Calculated properties

Q: What does r²SCAN give for Rh5Ge3 (Pbam)?
A: The unit cell volume is 226.9 Å³ and the number of atoms in the cell is 16.